Computed values

* tetragonal HfMnIr2Co2Al2 in P-4m2, #115: GGA-PBEsol unit cell volume 107.5 Å³, number of atoms in the cell 8
* Ca3Pt4Ga2 in C2/m: SevenNet-l3i5 (machine-learned potential) unit cell volume (Z = 2) 385.3 Å³
* tetragonal AlAsO4 (aluminium arsenate) in I-4, #82: PET-OMat-S+D3(BJ) (machine-learned potential) unit cell volume 193.3 Å³, number of formula units Z 2
* cubic PbCu3O4 in Pm-3n, #223: r2SCAN+U unit cell volume (16 atoms) 186.2 Å³, volume per atom 11.64 Å³
* rhombohedral Li4AgF5 in R-3m, #166: r2SCAN+rVV10 unit cell volume (hexagonal axes, 30 atoms) 278.7 Å³
* tetragonal ZnSnP2 (zinc tin phosphide) in P-4m2, #115: LAK unit cell volume 93.95 Å³, number of formula units Z 1, volume per atom 23.49 Å³
* orthorhombic Ti2HfMoSi4 in Pmm2, #25: r²SCAN unit cell volume (Z = 1) 123.9 Å³
* monoclinic Al4TeSeS2 in Cm, #8: LDA unit cell volume 380.4 Å³, number of atoms in the cell 16, volume per atom 23.77 Å³
* orthorhombic TaPt2Ni in Pmmn, #59: HISS+SOC unit cell volume (Z = 2) 113.6 Å³, volume per atom 14.19 Å³
* orthorhombic SrSnS3 in Pnma, #62: HSE06+D3 unit cell volume 432.6 Å³, number of atoms in the cell 20
* trigonal Cd2HgS3 in P3m1, #156: LDA unit cell volume 144.4 Å³, number of formula units Z 1
* trigonal U2N2S in P-3m1, #164: r²SCAN unit cell volume (Z = 1) 84.85 Å³